First-principles data

Formula & Symmetry & System & Method & Remark & Result & lab value \\
\hline
HfTiP & P4/nmm & - & DFT-r2SCAN & - & N(E) within ~0.4 eV of E$_F$ 0.495 states/eV per atom; max. Γ phonon freq. (computed cell) 404.8 cm^-1 & - \\
ZnNi$_2$WO$_6$ & R3 & - & DFT-HSE06 & - & ε$_∞$ 4.75; refr. index 2.18; n$_{max}$ − n$_{min}$ 0.075; R (below E$_g$) 0.138; electronic contribution to the polarizability 14.0 Å³ per formula unit & - \\
GdCuOSe & P4/nmm & - & DFT-r2SCAN & - & rms displacement of Gd along c at 298 K 0.090 Å; rms thermal displacement of Gd atoms normal to the c axis at 298 K 0.073 Å; rms displacement of Cu along c at 298 K 0.145 Å; rms thermal displacement of Cu atoms normal to the c axis at 298 K 0.147 Å; rms displacement of O along c at 298 K 0.099 Å; rms thermal displacement of O atoms normal to the c axis at 298 K 0.073 Å & - \\
Y3Bi2Te3 & P4/nmm & - & r2SCAN+rVV10 & - & elastic shear modulus 33 GPa; Young's modulus (Y) 81 GPa & - \\
(010)-oriented PbSn$_5$Te$_6$ surface & C2/m & 6.7 Å film & DFT-HSE06 & - & calculated band gap 0.00 eV & - \\
CaYAu$_4$Zn$_2$ & P4/mmm & - & DFT-r2SCAN & - & Y 4d PDOS per atom integrated over occupied states 2.5; band center ε_4d − E$_F$ of occupied Y states -3.07 eV; Au 5d PDOS per atom integrated over occupied states 9.7; band center ε_5d − E$_F$ of occupied Au states -4.75 eV; Zn 3d PDOS per atom integrated over occupied states 10; band center ε_3d − E$_F$ of occupied Zn states -7.45 eV & - \\
TlIn$_2$PuCl$_6$ & P2$_1$/c & - & r2SCAN+U & - & magnetic polarization J 0.18 T & - \\
C$_{20}$H$_{16}$MnN$_6$O$_{10}$ & P-1 & - & r2SCAN+rVV10 & - & net magnetic moment μ 0.09 μB/atom & - \\
Ti$_4$ZnN$_2$ & R-3m & - & DFT-r2SCAN & - & theoretical density 5.34 g/cm^3; signed distance to the hull of all other phases (positive above) 36 meV atom⁻¹; cohesive energy 5.52 eV/atom; DOS(E$_F$) 0.69 per eV per atom & - \\
RbTmO$_2$ & R-3m & - & DFT-r2SCAN & - & minimum Tm–O interatomic distance 2.27 Å; minimum Rb–O interatomic distance 2.89 Å & - \\
ZrPdPt2 & P4/mmm & - & DFT-r2SCAN & - & ε$_2$ at 0.5 eV excluding the intraband (Drude) term 2.2; ε$_2$ at 0.75 eV excluding the intraband (Drude) term 4.8; ε$_2$ at 1 eV excluding the intraband (Drude) term 8.5; ε$_2$ at 1.25 eV excluding the intraband (Drude) term 15; ε$_2$ at 1.5 eV excluding the intraband (Drude) term 22; ε$_2$ at 2 eV excluding the intraband (Drude) term 44 & - \\
CsLi$_2$Sb & Pmmn & - & DFT-PBEsol & - & lattice parameter along the a axis 4.779 Å; lattice constant b 7.426 Å; cell length c 6.939 Å; theoretical density 3.622 g/cm^3; avg. NN distance r$_{NN}$ 2.993 Å & - \\
ScS & P63/mmc & - & DFT-r2SCAN & metallic, and in good metals electrons carry most of the heat & ratio of bulk modulus to shear modulus 1.75; longitudinal sound velocity 7.17 km s⁻¹; sound velocity v$_T$ (shear mode) 4.08 km s⁻¹; average sound velocity 4.54 km s⁻¹; Debye temperature θ$_D$ 517 K; glass limit of κ$_{lat}$ 1.2 W/m·K & - \\
2H-lanthanum dibromide & - & at 300 K & r2SCAN+rVV10 & - & median phonon group velocity (heat-carrying modes, minimum-κ direction) 0.82 km s⁻¹; κ-weighted median phonon lifetime for transport along the least conductive direction 30 ps & - \\
SmMn(SeO$_3$)$_2$Cl & P-1 & - & r2SCAN+U and HSE06 & - & ε$_∞$ 3.29; ionic contribution to the dielectric constant 5.43; refr. index 1.81; n$_{max}$ − n$_{min}$ 0.030; R (below E$_g$) 0.084; electronic contribution to the polarizability 18.0 Å³ per formula unit & - \\
Ag4CuAu3As4 & I-42m & - & DFT-r2SCAN & - & softest optical mode frequency at q = 0 (negative if unstable) 18.64 cm^-1 & - \\
B2 MgTl & - & - & DFT-r2SCAN & - & ε$_2$ at 0.5 eV excluding the intraband (Drude) term 132; ε$_2$ at 0.75 eV excluding the intraband (Drude) term 30; ε$_2$ at 1 eV excluding the intraband (Drude) term 11; ε$_2$ at 1.25 eV excluding the intraband (Drude) term 5.3; ε$_2$ at 1.5 eV excluding the intraband (Drude) term 3.0; ε$_2$ at 2 eV excluding the intraband (Drude) term 1.2 & - \\
AgAu$_4$In & C2/m & - & DFT-r2SCAN & - & 46 component of the elastic stiffness tensor in Voigt notation -7.6 GPa & - \\
Na$_3$LiNp$_2$S$_6$ & C2/m & Np-237 Mossbauer data & DFT-r2SCAN & - & isomeric shift of Np referred to NpAl$_2$ -4 mm/s & - \\
sphalerite-type cadmium selenide & - & - & DFT (LDA) & - & calculated band gap 0.36 eV & band gap 1.7 eV (zincblende, 300 K) \\
(011)-oriented Ca$_4$FeN$_4$ surface & Ibca & top layer N, then half a layer of N, Ca, Fe, Ca, Ca, 2 N, 2 Ca and N & DFT-r2SCAN & - & occupied surface-state energy relative to the VBM 0.41 eV; energy of the lowest unoccupied surface state below the CBM 0.12 eV; mean tensile surface stress (τ$_{11}$ + τ$_{22}$)/2 -0.5 N/m & - \\
Sr$_2$AgBi & Fm-3m & - & r2SCAN+rVV10 & - & bulk elastic modulus 36 GPa & - \\
Sc$_2$Pt$_2$In$_3$Ge & Cm & - & DFT-r2SCAN & - & avg. Bader charge (Sc) 1.58 e; avg. Bader charge (Pt) -1.65 e; avg. Bader charge (In) 0.11 e; avg. Bader charge (Ge) -0.16 e & - \\
Ta$_2$Hf$_2$GeSi & P4mm & - & DFT-PBEsol & - & volume per atom 17.3 Å³/atom & - \\